First-principles data

When Nb5Fe in P4/mmm is calculated with r2SCAN, the volume of the conventional unit cell (6 atoms) is 101.5 Å³. We ran vdW-DF3-opt2 on SnHf₂SiO₈ in P2/m and found that its volume of the conventional unit cell is 136.8 Å³, its number of atoms in the cell is 12 and its volume per atom is 11.40 Å³. We ran SevenNet-0 (machine-learned potential) on K₂MgCl₂I₂ in I4/mmm and found that its volume of the conventional unit cell is 467.0 Å³ and its number of formula units Z is 2. We ran LDA on NbMoS₃Se in P3m1 and found that its volume of the conventional unit cell is 109.5 Å³ and its number of formula units Z is 1. We ran r2SCAN on KSc₂F₇ in Cmmm and found that its volume of the conventional unit cell (20 atoms) is 279.4 Å³. When β-Li3N in P63/mmc is calculated with HSE06, the volume of the conventional unit cell is 66.48 Å³, the number of atoms in the cell is 8 and the volume per atom is 8.310 Å³. When SrLa2Ni2O7 in I4/mmm is calculated with PBE+U, the volume of the conventional unit cell (Z = 2) is 306.7 Å³. We ran HSE06 on Cs₂ZnCl₂F₃ in Cmmm and found that its volume of the conventional unit cell (Z = 2) is 379.2 Å³ and its volume per atom is 23.70 Å³.